Q: What does r²SCAN give for MgInGa<sub>3</sub> in P2<sub>1</sub>/c?
A: The states at the Fermi level per eV per atom of its element (In 5s) is 0.10, the states at the Fermi level per eV per atom of its element (In 5p) is 0.30, the states at the Fermi level per eV per atom of its element (Ga 4s) is 0.071 and the states at the Fermi level per eV per atom of its element (Ga 4p) is 0.28.

Task: estimate the r²SCAN result for LaYRh2 in P4/mmm.
Answer: states at the Fermi level per eV per atom of its element (La 5d) 0.41, states at the Fermi level per eV per atom of its element (La 4f) 0.041, states at the Fermi level per eV per atom of its element (Y 4d) 0.25 and states at the Fermi level per eV per atom of its element (Rh 4d) 0.55

Q: What does r²SCAN give for Th7Ir3 in P63mc?
A: The states at the Fermi level per eV per atom of its element (Th 6d) is 0.91, the states at the Fermi level per eV per atom of its element (Th 5f) is 0.31 and the states at the Fermi level per eV per atom of its element (Ir 5d) is 0.26.

Task: estimate the r²SCAN result for PtSbS in Pca2<sub>1</sub>.
Answer: states at the Fermi level per eV per atom of its element (Pt 5d) 0.25, states at the Fermi level per eV per atom of its element (Sb 5s) 0.066, states at the Fermi level per eV per atom of its element (Sb 5p) 0.17 and states at the Fermi level per eV per atom of its element (S 3p) 0.13

Task: estimate the r²SCAN result for ErCo3Ga2 in P6/mmm.
Answer: states at the Fermi level per eV per atom of its element (Er 5d) 0.34, states at the Fermi level per eV per atom of its element (Co 3d) 0.69, states at the Fermi level per eV per atom of its element (Ga 4s) 0.019 and states at the Fermi level per eV per atom of its element (Ga 4p) 0.23

Q: What does r²SCAN give for Y<sub>3</sub>Ir<sub>3</sub>Zn in Cmcm?
A: The states at the Fermi level per eV per atom of its element (Y 4d) is 0.53, the states at the Fermi level per eV per atom of its element (Ir 5d) is 0.42 and the states at the Fermi level per eV per atom of its element (Zn 3d) is 0.015.

Task: estimate the r²SCAN result for ZrPd2 in I4/mmm.
Answer: states at the Fermi level per eV per atom of its element (Zr 4d) 0.86 and states at the Fermi level per eV per atom of its element (Pd 4d) 0.16

Q: What does r²SCAN give for Eu<sub>3</sub>Cu<sub>2</sub>Zn<sub>2</sub>P<sub>4</sub> in P-3m1?
A: The states at the Fermi level per eV per atom of its element (Eu 5d) is 0.20, the states at the Fermi level per eV per atom of its element (Eu 4f) is 0.62, the states at the Fermi level per eV per atom of its element (Cu 3d) is 0.032, the states at the Fermi level per eV per atom of its element (Zn 3d) is 0.003 and the states at the Fermi level per eV per atom of its element (P 3p) is 0.059.

Q: What does r²SCAN give for La<sub>4</sub>Ag<sub>2</sub>N in I4/mmm?
A: The states at the Fermi level per eV per atom of its element (La 5d) is 1.26, the states at the Fermi level per eV per atom of its element (La 4f) is 0.094, the states at the Fermi level per eV per atom of its element (Ag 4d) is 0.068 and the states at the Fermi level per eV per atom of its element (N 2p) is 0.071.